Formula & Space group & Theory & Result \\
\hline
BaMgAgSb2 & I-4m2 & r²SCAN+rVV10 & unit cell volume 283.7 Å³; number of formula units Z 2 \\
KUO3 & Pm-3m & r²SCAN+U & cell volume (Z = 1) 79.95 Å³ \\
Ca$_3$SiF$_2$ & Cmcm, No. 63 & PET-MAD-S 1.6 (machine-learned potential) & unit-cell volume (Z = 4) 518.4 Å³ \\
SrMg$_2$Ag$_4$ & I4/mmm, No. 139 & PET-OMat-S (machine-learned potential) & unit-cell volume (14 atoms) 306.6 Å³ \\